Calculated properties

## In3KMg3Na2Pb3Se12 (Imma, no. 74)
HSE06 hybrid DFT results
calculated energy gap: 0.27 eV

## BiRuV (P4/nmm, no. 129)
r²SCAN+rVV10 results
6p-projected electron count per Bi site in the occupied bands: 3.1
E_F-referenced center of mass of the occupied Bi 6p partial DOS: -3.94 eV

## Au2CuPt (R3m, no. 160)
r2SCAN meta-GGA results
interband part of Im ε(ω) at a photon energy of 0.5 eV: 73
interband part of Im ε(ω) at a photon energy of 0.75 eV: 48
interband part of Im ε(ω) at a photon energy of 1 eV: 24
interband part of Im ε(ω) at a photon energy of 1.25 eV: 20
interband part of Im ε(ω) at a photon energy of 1.5 eV: 16
interband part of Im ε(ω) at a photon energy of 2 eV: 13

## lanthanum tantalate (100) (P21/c) deposited on phosphorus(010) (Cmce)
r²SCAN+rVV10 results
ideal work of separation: 0.45 J m-2
closest atomic contact across the interface: 2.79 angstrom
interface dipole Δ: 0.03 eV

## tantalum pentoxide (110) (C2/c)/tin monoxide (001) (P4/nmm)
r²SCAN+rVV10 with HSE06 band edges results
valence band offset ΔE_v (positive if lower in SnO): -2.34 eV
conduction band offset ΔE_c (positive if lower in SnO): 2.10 eV

## chalcopyrite AgAlS2
r2SCAN meta-GGA results
electron–LO-phonon coupling constant α_e: 0.526
binding energy of the electron polaron: 23 meV
electron-polaron mass m_pol: 0.27 m₀
average LO phonon energy: 44 meV

## mitrofanovite Pt3Te4 (R-3m), S substituting for Te (site 1 of 2), 1 in 16
r²SCAN+D3(BJ)-ATM results
DOS within ~0.4 eV of E_F: 0.314 states/eV per atom

## strontium cyanamide (11-20) (R-3m) deposited on magnesium molybdate (010) (C2/m)
r²SCAN+rVV10 results
ideal work of separation: 0.70 J m-2
closest atomic contact across the interface: 2.17 angstrom
interface dipole Δ: -1.08 eV

## KMnSe2 (P-1, no. 2)
r²SCAN+rVV10 results
conduction-band density-of-states effective mass: 4.8 m₀
effective density of states at the conduction band edge at 300 K: 2.6e+20 cm⁻³
splitting between the lowest CB and the next like-spin CB: 0.08 eV
m_h: 1.9 m₀
hole density-of-states effective mass: 4.1 m₀
hole effective density of states (Nv) at 300 K: 2.1e+20 cm⁻³

## chalcopyrite GeP2Zn (I-42d, no. 122), Al-for-Ge substitution (Al_Ge)
r²SCAN with HSE06 band edges results
acceptor level (0/−1) above E_v: 0.03 eV
acceptor level (0/−1) below E_c: 1.86 eV

## platinum(100) (Fm-3m) deposited on barium metaniobate (021) (C2221)
r²SCAN+rVV10 results
closest atomic contact across the interface: 2.05 angstrom
interface dipole Δ: 2.17 eV

## K2S2SeTh (C2/m, no. 12), Se vacancy (V_Se)
r²SCAN+rVV10 with HSE06 band edges results
remark: further charges may be stable
zero-phonon transition energy for hole capture by the q = +1 defect: 1.89 eV
relaxation energy E_rel (hole capture, initial charge +1): 0.73 eV
mean phonon energy of the q → q + 1 hole-capture transition with q = +1: 21 meV
lower limit of the Huang-Rhys parameter for hole capture at q = +1: 34.1
crossing-point barrier for nonradiative multiphonon hole capture by the center in charge state +1: 0.46 eV
E_em (radiative h⁺ capture, initial charge +1): 1.16 eV